Computed values

## In₅Ga₃Te₈ (space group Pm)
DFT-PBEsol results
unit cell volume: 443.3 Å³
number of formula units Z: 1
volume per atom: 27.71 Å³

## Li₂ZrS₃ (space group Immm)
DFT-r2SCAN results
unit cell volume (Z = 2): 213.7 Å³

## L12 MnPt₃
DFT-HSE06 results
unit cell volume (Z = 1): 60.20 Å³

## Sc₃ZrC₃ (space group I4₁32)
DFT-PBEsol results
unit cell volume: 818.7 Å³
number of atoms in the cell: 56